{"compound": "MnInTaO6", "space_group": "P4_2nm", "method": "r²SCAN+U", "conduction-band effective mass [m0]": 1.60}
{"compound": "ZrSn2SSe5", "space_group": "P3m1", "method": "rVV10", "conduction-band effective mass [m0]": 0.43}
{"compound": "C14H13NOS", "space_group": "P2_1", "method": "r²SCAN+rVV10", "conduction-band effective mass [m0]": 9.10}
{"compound": "C10H22", "space_group": "P-1", "method": "HSE06+D3", "conduction-band effective mass [m0]": 2.52}
{"compound": "KLu2CuS4", "space_group": "Cmcm", "method": "r²SCAN", "conduction-band effective mass [m0]": 0.63}
{"compound": "ordered K0.5Na1.5AgAs", "space_group": "Pm", "method": "r²SCAN", "conduction-band effective mass [m0]": 0.29}
{"compound": "Mn3Fe2W(PO4)6", "space_group": "P1", "method": "r²SCAN+U", "conduction-band effective mass [m0]": 12.00}
{"compound": "Ag2CdGeS3Se", "space_group": "Cm", "method": "HSE12s", "conduction-band effective mass [m0]": 0.17}